Computed values

## elemental tin (Pm-3m)
MS2 results
unit cell volume: 27.67 Å³
number of atoms in the cell: 1

## Mn3Fe3SnGe (P-6m2)
DFT-PBEsol results
unit cell volume (Z = 1): 98.49 Å³

## Au6In2Ge (C2/m)
DFT-r2SCAN results
volume of the unit cell: 347.6 Å³
number of formula units Z: 2

## Sc2Ge2S7 (C2/m)
DFT-PBEsol results
cell volume (Z = 2): 497.8 Å³

## HAlTeO5 (C2/c)
DFT-r2SCAN results
cell volume (32 atoms): 368.3 Å³
volume per atom: 11.51 Å³

## LaAgSb2 (P4/nmm)
r2SCAN0 results
unit cell volume (Z = 2): 213.1 Å³
volume per atom: 26.64 Å³

## K2Cd3Br8 (R-3m)
r2SCAN+rVV10 results
cell volume V (hexagonal axes, 39 atoms): 1280 Å³

## Tl3MnO4 (P63)
r2SCAN+U results
volume of the conventional unit cell (Z = 2): 335.4 Å³

## B8 baria
DFT-HSE06 results
cell volume (4 atoms): 81.69 Å³
volume per atom: 20.42 Å³

## Mg3Al2C2 (R-3m)
DFT-r2SCAN results
conventional cell volume (hexagonal axes): 319.6 Å³
number of formula units Z: 3

## Rb2Li2ZrTe4 (C222)
WC results
conventional cell volume: 625.3 Å³
number of atoms in the cell: 18

## Mg2ZnSnSe4 (I-42m)
SCAN+rVV10 results
unit cell volume: 437.9 Å³
number of atoms in the cell: 16

## HfW (Fd-3m)
OFR2 results
unit cell volume (Z = 8): 284.9 Å³
volume per atom: 17.81 Å³

## InGa7Se7S (P3m1)
r2SCAN+D3(BJ) results
cell volume V: 395.5 Å³
number of atoms in the cell: 16

## GaAl4N5 (I-4)
optPBE-vdW results
volume of the unit cell: 218.3 Å³
number of formula units Z: 2

## NbVO5 (Cm)
DFT-PBE results
volume of the conventional unit cell: 192.1 Å³
number of atoms in the cell: 14
volume per atom: 13.72 Å³

## CuZn2O3 (C2)
SevenNet-l3i5 (machine-learned potential) results
unit-cell volume: 292.7 Å³
number of atoms in the cell: 24
volume per atom: 12.20 Å³

## TiCuZn (P-62m)
DFT-r2SCAN results
cell volume: 125.7 Å³
number of atoms in the cell: 9

## CuAu-I GaAlAs2
DFT-PBE results
unit cell volume: 95.13 Å³
number of formula units Z: 1

## GdAuF6 (R-3)
DFT-HSE06 results
unit cell volume (hexagonal axes): 457.9 Å³
number of formula units Z: 3

## In2AgZn (Fm-3m)
DFT-PBE results
volume of the conventional unit cell: 351.9 Å³
number of formula units Z: 4

## Au2Bi3 (P6_3/mmc)
MACE-MPA-0 (machine-learned potential) results
conventional cell volume (Z = 2): 280.7 Å³
volume per atom: 28.07 Å³

## InBP2 (C2/m)
DFT-PBE results
unit-cell volume: 275.0 Å³
number of atoms in the cell: 16
volume per atom: 17.19 Å³

## Mg4MnS5 (I-4)
r2SCAN+rVV10 results
unit cell volume: 446.4 Å³
number of atoms in the cell: 20

## Y2HfInN (P4/mmm)
rev-vdW-DF2 results
volume of the unit cell: 102.0 Å³
number of atoms in the cell: 5

## OsBe2 (P-62m)
DFT-PBE results
unit cell volume (9 atoms): 98.64 Å³

## TaVC (P2/m)
DFT-r2SCAN results
cell volume (6 atoms): 73.86 Å³

## NbV4W5 (P4/mmm)
DFT-r2SCAN results
cell volume: 149.0 Å³
number of atoms in the cell: 10
volume per atom: 14.90 Å³

## Sr6SiGeO2 (Imm2)
SevenNet-l3i5 (machine-learned potential) results
unit cell volume: 523.9 Å³
number of formula units Z: 2

## CuAgCdGeS2Te2 (C2)
DFT-PBEsol results
cell volume V: 397.3 Å³
number of atoms in the cell: 16

## RbNaSn2O3 (R32)
DFT-r2SCAN results
unit cell volume (hexagonal axes): 437.6 Å³
number of atoms in the cell: 21

## vanadium(III) nitride (P6_3/mmc)
DFT-r2SCAN results
unit cell volume (8 atoms): 67.68 Å³